Y2SeBr3 (space group Imm2)
functional: rev-vdW-DF2
unit cell volume (24 atoms): 716.9 Å³

NaPd4Si4 (space group I4/m)
functional: r²SCAN
unit cell volume: 326.5 Å³
number of atoms in the cell: 18

Br5CsInRb (space group Pmmm)
functional: vdW-DF3-opt2
unit cell volume: 309.7 Å³
number of formula units Z: 1

InN (space group F-43m)
functional: B3LYP
unit cell volume (8 atoms): 128.2 Å³
volume per atom: 16.03 Å³